Simulation summary

Hf$_3$Cu$_4$Si$_2$ (#189)
functional: PBEsol
volume of the unit cell: 132.5 Å³
number of formula units Z: 1
volume per atom: 14.72 Å³

PbUF$_7$ (#2)
functional: r²SCAN+rVV10
unit cell volume: 260.3 Å³
number of atoms in the cell: 18

Hg$_9$O$_8$F$_2$ (#2)
functional: r²SCAN+D4
unit-cell volume (19 atoms): 320.0 Å³
volume per atom: 16.84 Å³

CuPdO$_3$ (#2)
functional: r²SCAN+U
cell volume V: 105.4 Å³
number of atoms in the cell: 10
volume per atom: 10.54 Å³

PbSiBi$_2$ (#156)
functional: PBEsol
unit cell volume (Z = 1): 132.3 Å³

In$_2$Al$_2$P$_3$As (#35)
functional: mBEEF
unit-cell volume: 376.4 Å³
number of formula units Z: 2

PtCuAl$_3$ (#11)
functional: r²SCAN
cell volume V (10 atoms): 153.1 Å³
volume per atom: 15.31 Å³

AgAuGa$_2$O$_4$ (#187)
functional: PBEsol
volume of the conventional unit cell (8 atoms): 95.52 Å³

Cs2Os2O9 (Cm)
functional: r²SCAN
volume of the unit cell: 523.9 Å³
number of atoms in the cell: 26

MoSeF$_9$ (#173)
functional: r²SCAN+U+rVV10
unit cell volume: 316.6 Å³
number of atoms in the cell: 22
volume per atom: 14.39 Å³

BiIrS (P213)
functional: vdW-DF3-opt2
volume of the unit cell: 236.9 Å³
number of formula units Z: 4

Ac$_2$Ni$_2$I (#166)
functional: PBE
unit cell volume (hexagonal axes): 434.2 Å³
number of atoms in the cell: 15

KNaBa$_4$As$_2$O (#140)
functional: r²SCAN+rVV10
unit cell volume (Z = 4): 1344 Å³

ZrTe2 (R-3m)
functional: optB88-vdW
unit-cell volume (hexagonal axes, 18 atoms): 582.5 Å³

In$_5$N$_2$PAs$_2$ (#160)
functional: HSE06
volume of the conventional unit cell (hexagonal axes): 667.6 Å³
number of atoms in the cell: 30

cubic titanium disulfide
functional: GFN1-xTB (tight binding)
unit cell volume: 901.2 Å³
number of atoms in the cell: 48